Computed values

1. ZrSn2 in P6_222: r²SCAN EFG tensor eigenvalue Vzz for Zr -0.89 ×10²¹ V/m², quadrupole asymmetry parameter for zirconium 0.50, magnitude of CQ(Zr) 3.81 MHz, highest Zr NQR frequency 1.09 MHz, EFG tensor eigenvalue Vzz for Sn -12.5 ×10²¹ V/m², quadrupole asymmetry parameter for tin 0.68
2. CsAuZn in R-3m, (11-20)-oriented surface: r²SCAN surface formation energy 0.3 J m⁻²